{"formula": "Ba4O3F2", "sg": "C2/m, #12", "case": "T/K = 300", "xc": "r2SCAN meta-GGA", "κ_lat (a axis) [W m⁻¹ K⁻¹]": 1.4, "b-axis lattice thermal conductivity [W m⁻¹ K⁻¹]": 2.1, "lattice thermal conductivity along [001] [W m⁻¹ K⁻¹]": 1.4}
{"formula": "Sr6MnN5", "sg": "P6_3/mcm, #193", "case": "T/K = 300", "xc": "r2SCAN meta-GGA", "phonon thermal conductivity [W m⁻¹ K⁻¹]": 2.6, "isotopically pure κph [W m⁻¹ K⁻¹]": 2.6, "lattice thermal conductivity including grain-boundary scattering (100 nm grains) [W m⁻¹ K⁻¹]": 1.9, "phonon thermal diffusivity [mm²/s]": 1.5, "isochoric heat capacity Cv [MJ/(m³ K)]": 1.76, "anharmonic phonon linewidth as a percentage of phonon frequency (weighted by heat capacity)": 3.3}
{"formula": "Rb2Zr3OF12", "sg": "R-3m, #166", "case": "T/K = 300", "xc": "r2SCAN meta-GGA", "κ_lat (a axis) [W m⁻¹ K⁻¹]": 1.6, "b-axis lattice thermal conductivity [W m⁻¹ K⁻¹]": 1.6, "lattice thermal conductivity along [001] [W m⁻¹ K⁻¹]": 0.73}
{"formula": "Na2TiCl4", "sg": "Pbam, #55", "case": "T/K = 300", "xc": "r2SCAN+U", "κ_lat (a axis) [W m⁻¹ K⁻¹]": 0.95, "b-axis lattice thermal conductivity [W m⁻¹ K⁻¹]": 0.96, "lattice thermal conductivity along [001] [W m⁻¹ K⁻¹]": 1.8}
{"formula": "Ca2ZnMoO6", "sg": "P2_1/c, #14", "case": "T/K = 300", "xc": "r2SCAN meta-GGA", "κ_lat (a axis) [W m⁻¹ K⁻¹]": 3.2, "b-axis lattice thermal conductivity [W m⁻¹ K⁻¹]": 3.0, "lattice thermal conductivity along [001] [W m⁻¹ K⁻¹]": 3.5}
{"formula": "zinc chromate (ZnCrO4)", "sg": "Cmcm, #63", "case": "T/K = 600", "xc": "r2SCAN meta-GGA", "phonon thermal conductivity [W m⁻¹ K⁻¹]": 2.4, "isotopically pure κph [W m⁻¹ K⁻¹]": 2.4, "lattice thermal conductivity including grain-boundary scattering (100 nm grains) [W m⁻¹ K⁻¹]": 2.2, "phonon thermal diffusivity [mm²/s]": 0.78, "isochoric heat capacity Cv [MJ/(m³ K)]": 3.13, "anharmonic phonon linewidth as a percentage of phonon frequency (weighted by heat capacity)": 6.5}
{"formula": "davidlloydite (Zn3(AsO4)2·4H2O)", "case": "T/K = 300", "xc": "r2SCAN meta-GGA", "κ_lat (a axis) [W m⁻¹ K⁻¹]": 2.8, "b-axis lattice thermal conductivity [W m⁻¹ K⁻¹]": 3.9, "lattice thermal conductivity along [001] [W m⁻¹ K⁻¹]": 3.0}
{"formula": "NaSnN", "sg": "P6_3mc, #186", "case": "T/K = 300", "xc": "r2SCAN+rVV10", "κ_lat (a axis) [W m⁻¹ K⁻¹]": 21, "b-axis lattice thermal conductivity [W m⁻¹ K⁻¹]": 21, "lattice thermal conductivity along [001] [W m⁻¹ K⁻¹]": 4.6}
{"formula": "AgGaGeO4", "sg": "I-4, #82", "case": "T/K = 600", "xc": "r2SCAN meta-GGA", "κ_lat (a axis) [W m⁻¹ K⁻¹]": 1.4, "b-axis lattice thermal conductivity [W m⁻¹ K⁻¹]": 1.4, "lattice thermal conductivity along [001] [W m⁻¹ K⁻¹]": 1.1}
{"formula": "SrCaTe2", "sg": "R-3m, #166", "case": "T/K = 600", "xc": "r2SCAN+rVV10", "phonon thermal conductivity [W m⁻¹ K⁻¹]": 3.1, "isotopically pure κph [W m⁻¹ K⁻¹]": 3.2, "lattice thermal conductivity including grain-boundary scattering (100 nm grains) [W m⁻¹ K⁻¹]": 2.5, "phonon thermal diffusivity [mm²/s]": 2.6, "isochoric heat capacity Cv [MJ/(m³ K)]": 1.19, "anharmonic phonon linewidth as a percentage of phonon frequency (weighted by heat capacity)": 3.0}
{"formula": "Mg2HfZrN4", "sg": "P2/m, #10", "case": "T/K = 600", "xc": "r2SCAN meta-GGA", "κ_lat (a axis) [W m⁻¹ K⁻¹]": 4.5, "b-axis lattice thermal conductivity [W m⁻¹ K⁻¹]": 6.9, "lattice thermal conductivity along [001] [W m⁻¹ K⁻¹]": 6.1}
{"formula": "lanthanum oxyselenide (La2O2Se)", "sg": "P-3m1, #164", "case": "T/K = 300", "xc": "r2SCAN meta-GGA", "κ_lat (a axis) [W m⁻¹ K⁻¹]": 11, "b-axis lattice thermal conductivity [W m⁻¹ K⁻¹]": 11, "lattice thermal conductivity along [001] [W m⁻¹ K⁻¹]": 8.5}
{"formula": "NdYbS3", "sg": "Cmcm", "case": "at 600 K", "xc": "r2SCAN meta-GGA", "κ_lat (a axis) [W m⁻¹ K⁻¹]": 1.9, "b-axis lattice thermal conductivity [W m⁻¹ K⁻¹]": 0.95, "lattice thermal conductivity along [001] [W m⁻¹ K⁻¹]": 0.87}
{"formula": "lanthanum sulfide (La2S3)", "sg": "Pnma, #62", "case": "T/K = 600", "xc": "r2SCAN+rVV10", "κ_lat (a axis) [W m⁻¹ K⁻¹]": 1.4, "b-axis lattice thermal conductivity [W m⁻¹ K⁻¹]": 1.9, "lattice thermal conductivity along [001] [W m⁻¹ K⁻¹]": 1.2}
{"formula": "β-PrZnPO", "sg": "R-3m", "case": "at 600 K", "xc": "r2SCAN meta-GGA", "κ_lat (a axis) [W m⁻¹ K⁻¹]": 5.3, "b-axis lattice thermal conductivity [W m⁻¹ K⁻¹]": 5.3, "lattice thermal conductivity along [001] [W m⁻¹ K⁻¹]": 3.0}
{"formula": "CaAl2O(BO3)2", "sg": "R-3c", "case": "at 300 K", "xc": "r2SCAN meta-GGA", "phonon thermal conductivity [W m⁻¹ K⁻¹]": 4.5, "isotopically pure κph [W m⁻¹ K⁻¹]": 4.5, "lattice thermal conductivity including grain-boundary scattering (100 nm grains) [W m⁻¹ K⁻¹]": 3.6, "phonon thermal diffusivity [mm²/s]": 2.3, "isochoric heat capacity Cv [MJ/(m³ K)]": 1.94, "anharmonic phonon linewidth as a percentage of phonon frequency (weighted by heat capacity)": 2.3}
{"formula": "CoAsS", "sg": "Pmn21", "case": "at 600 K", "xc": "r2SCAN meta-GGA", "phonon thermal conductivity [W m⁻¹ K⁻¹]": 18, "isotopically pure κph [W m⁻¹ K⁻¹]": 18, "lattice thermal conductivity including grain-boundary scattering (100 nm grains) [W m⁻¹ K⁻¹]": 12, "phonon thermal diffusivity [mm²/s]": 6.6, "isochoric heat capacity Cv [MJ/(m³ K)]": 2.72, "anharmonic phonon linewidth as a percentage of phonon frequency (weighted by heat capacity)": 0.55}
{"formula": "AgAuSe4", "sg": "P2/c", "case": "at 600 K", "xc": "r2SCAN meta-GGA", "κ_lat (a axis) [W m⁻¹ K⁻¹]": 0.76, "b-axis lattice thermal conductivity [W m⁻¹ K⁻¹]": 0.39, "lattice thermal conductivity along [001] [W m⁻¹ K⁻¹]": 1.0}
{"formula": "Cu2SiSe3", "sg": "Cc, #9", "case": "T/K = 300", "xc": "r2SCAN meta-GGA", "phonon thermal conductivity [W m⁻¹ K⁻¹]": 3.6, "isotopically pure κph [W m⁻¹ K⁻¹]": 3.7, "lattice thermal conductivity including grain-boundary scattering (100 nm grains) [W m⁻¹ K⁻¹]": 1.7, "phonon thermal diffusivity [mm²/s]": 2.0, "isochoric heat capacity Cv [MJ/(m³ K)]": 1.86, "anharmonic phonon linewidth as a percentage of phonon frequency (weighted by heat capacity)": 3.7}
{"formula": "MnPSe4", "sg": "C2/m, #12", "case": "T/K = 300", "xc": "r2SCAN+rVV10", "remark": "metallic, and in good metals electrons carry most of the heat; the lattice part leaves out scattering by electrons, so may be too high", "phonon thermal conductivity [W m⁻¹ K⁻¹]": 9.3, "isotopically pure κph [W m⁻¹ K⁻¹]": 9.5, "lattice thermal conductivity including grain-boundary scattering (100 nm grains) [W m⁻¹ K⁻¹]": 6.0, "phonon thermal diffusivity [mm²/s]": 5.1, "isochoric heat capacity Cv [MJ/(m³ K)]": 1.82, "anharmonic phonon linewidth as a percentage of phonon frequency (weighted by heat capacity)": 1.7}
{"formula": "MgRuO4", "sg": "Pnc2, #30", "case": "T/K = 600", "xc": "r2SCAN meta-GGA", "κ_lat (a axis) [W m⁻¹ K⁻¹]": 3.6, "b-axis lattice thermal conductivity [W m⁻¹ K⁻¹]": 4.5, "lattice thermal conductivity along [001] [W m⁻¹ K⁻¹]": 5.5}
{"formula": "Mo2Ga2C", "sg": "P6_3/mmc, #194", "case": "T/K = 600", "xc": "r2SCAN meta-GGA", "remark": "metallic, and in good metals electrons carry most of the heat; by r2SCAN, their part is 27 W/(m K) at 300 K; the lattice part leaves out scattering by electrons, so may be too high", "κ_lat (a axis) [W m⁻¹ K⁻¹]": 4.3, "b-axis lattice thermal conductivity [W m⁻¹ K⁻¹]": 4.3, "lattice thermal conductivity along [001] [W m⁻¹ K⁻¹]": 3.3}
{"formula": "BaCoOsO6", "sg": "P312", "case": "at 600 K", "xc": "r2SCAN+U", "phonon thermal conductivity [W m⁻¹ K⁻¹]": 2.7, "isotopically pure κph [W m⁻¹ K⁻¹]": 2.7, "lattice thermal conductivity including grain-boundary scattering (100 nm grains) [W m⁻¹ K⁻¹]": 2.3, "phonon thermal diffusivity [mm²/s]": 1.0, "isochoric heat capacity Cv [MJ/(m³ K)]": 2.70, "anharmonic phonon linewidth as a percentage of phonon frequency (weighted by heat capacity)": 3.2}
{"formula": "BaNiO2", "sg": "Cmcm, #63", "case": "T/K = 600", "xc": "r2SCAN+U", "κ_lat (a axis) [W m⁻¹ K⁻¹]": 1.4, "b-axis lattice thermal conductivity [W m⁻¹ K⁻¹]": 1.4, "lattice thermal conductivity along [001] [W m⁻¹ K⁻¹]": 6.1}